First-principles data

With r²SCAN+rVV10 shifted to the HSE06 gap, we obtain for AgCd2GaSe2S2 (Cm, monoclinic) a refractive index n_b at 589 nm of 2.39, a RI at 589 nm (18° from the c axis) of 2.66 and a refractive index at 589 nm in a direction 43° from the a axis of 2.68.
Calculations on C12H15N3S (P-1, triclinic) with r²SCAN+rVV10 shifted to the HSE06 gap yield a refractive index at 589 nm in a direction 39° from the a axis of 1.70, a refractive index at 589 nm in a direction 53° from the a axis of 1.80 and a RI at 589 nm (35° from the c axis) of 2.00.